DFT results

Compound  Symmetry  Method  Result
orthorhombic Al3B2P5  Imm2  HISS  cell volume (20 atoms) 328.3 Å³; volume per atom 16.41 Å³
CaSnAs2O8  C2/m  PBEsol  cell volume 327.5 Å³; number of formula units Z 2
TaTiC2  Pmmn  PBEsol  cell volume 83.60 Å³; number of atoms in the cell 8
face-centered cubic Nb  -  rSCAN  cell volume 74.39 Å³; number of atoms in the cell 4
monoclinic Ca(OH)2·H2O  Pm  r²SCAN+D3  cell volume 67.92 Å³; number of atoms in the cell 8
monoclinic LiNbO3  C2/m  WC  cell volume 240.2 Å³; number of formula units Z 4
Cr2Pd2AgAu3  Fmmm  HSE06  cell volume (32 atoms) 524.9 Å³
orthorhombic Ca2MgZn5  Cmcm  r2SCAN  cell volume 664.6 Å³; number of formula units Z 4